Crystal  Functional  Remark  Vibrational entropy S_vib at room temperature [k_B per atom]  Zero-point energy [meV per atom]
amorphous Zr56Ti44 oxide  r2SCAN+rVV10  a learned potential made the glass  2.13  71.6
amorphous Sn66Mg25Si9 oxide  r2SCAN+rVV10  a learned potential made the glass  2.21  72.9
amorphous GeSbTe (atomic ratio Ge:Sb:Te = 14:5:81)  r2SCAN+rVV10  a learned potential made the glass  5.99  18.0
amorphous WO3  r2SCAN+rVV10  a learned potential made the glass; the cells have voids  2.60  75.7
amorphous La40Zr31Ti29 oxide  r2SCAN+rVV10  a learned potential made the glass  2.53  63.5
amorphous Si36.3Y2.3O31.9N29.5  r2SCAN+rVV10  a learned potential made the glass  1.44  106
amorphous In25.6Sn8.6Si3.4O62.4  r2SCAN+rVV10  a learned potential made the glass  2.51  66.6
amorphous Fe48Co22Si19B11  r2SCAN meta-GGA  a learned potential made the glass  3.01  48.0
amorphous Si16.7B13.8Li10.2O59.3  r2SCAN+rVV10  a learned potential made the glass  1.67  108
amorphous C67Si22H11 at 2.117 g/cm³  r2SCAN+rVV10  a learned potential made the glass  1.085  148
amorphous AsSbSe (atomic ratio As:Sb:Se = 18:22:60)  r2SCAN+rVV10  a learned potential made the glass  5.27  23.4
amorphous (In2O3)0.329(ZnO)0.378(ZrO2)0.224(Ga2O3)0.07  r2SCAN+rVV10  a learned potential made the glass  2.65  61.3
amorphous Si–O–Na–Ca–Mg–Al (19.43 at.% Si, 55.48 at.% O, 17.67 at.% Na, 3.89 at.% Ca, 2.83 at.% Mg and 0.71 at.% Al)  r2SCAN+rVV10  a learned potential made the glass; the cells have voids  2.21  82.7
amorphous La16.2Te19.8O64  r2SCAN+rVV10  a learned potential made the glass  3.10  56.8
amorphous Si20.7Al8.1Zr8.1O49.1N13.9  r2SCAN+rVV10  a learned potential made the glass  1.70  95.1
amorphous Al22.6Mg21.7O55.7  r2SCAN+rVV10  a learned potential made the glass  1.76  83.4
amorphous AsSbSe (atomic ratio As:Sb:Se = 19:31:50)  r2SCAN+rVV10  a learned potential made the glass  5.29  23.1
amorphous SiB:H (77 at.% Si, 18 at.% B and 5 at.% H, mass density 2.435 g cm⁻³)  r2SCAN+rVV10  a learned potential made the glass  2.19  74.7
amorphous GeAsSe (atomic ratio Ge:As:Se = 34:26:40)  r2SCAN+rVV10  a learned potential made the glass  4.67  28.0
amorphous BCN (atomic ratio B:C:N = 55:33:12, mass density 3.109 g cm⁻³)  r2SCAN+rVV10  a learned potential made the glass; the glass is under strong stress  0.631  148
amorphous Si18.2La14.5B3.6O63.6  r2SCAN+rVV10  a learned potential made the glass  2.23  86.6
amorphous Si80Ca20 oxynitride with 44% N  r2SCAN+rVV10  a learned potential made the glass  1.60  100
amorphous BC:H (15 at.% B, 61 at.% C and 24 at.% H, mass density 2.814 g cm⁻³)  r2SCAN+rVV10  a learned potential made the glass; the glass is under strong stress  0.440  205
amorphous Si30.4Y8.9Al3O16.2N41.6  r2SCAN+rVV10  a learned potential made the glass  1.58  99.3
amorphous Zn25.9Sn9.9In7.3O56.8  r2SCAN+rVV10  a learned potential made the glass  2.71  60.7
amorphous Hf19.2Al18.5O54.9N7.5  r2SCAN+rVV10  a learned potential made the glass  2.06  78.2
amorphous Al15.6Si11.7Y11.7O53.6N7.3  r2SCAN+rVV10  a learned potential made the glass  1.89  87.2
amorphous SiC1.156N0.969 (mass density 2.604 g cm⁻³)  r2SCAN+rVV10  a learned potential made the glass  1.140  120
amorphous GeSbSe (atomic ratio Ge:Sb:Se = 29:38:33)  r2SCAN+rVV10  a learned potential made the glass  5.14  23.9
amorphous Si19.7Mg9.5Ti7.3O63.5  r2SCAN+rVV10  a learned potential made the glass  1.83  92.0
amorphous Sn25.6W4.2Ga2.6O67.6  r2SCAN+rVV10  a learned potential made the glass  2.39  70.3
amorphous Si63Y37 oxynitride with 32% N  r2SCAN+rVV10  a learned potential made the glass  1.86  91.1